Simulation summary

[hybrid DFT (HSE06)] Be3(BO3)(CO3)(OH) [P1]: HSE06 Young's modulus = 145 GPa, elastic shear modulus μ at the HSE06 level = 57 GPa, bulk modulus calculated with the HSE06 hybrid functional = 103 GPa, E/ρ = 62.1 GPa cm³/g
[hybrid DFT (HSE06)] Mg3VO4 [P2/c]: HSE06 Young's modulus = 303 GPa, elastic shear modulus μ at the HSE06 level = 126 GPa, bulk modulus calculated with the HSE06 hybrid functional = 172 GPa, E/ρ = 73.4 GPa cm³/g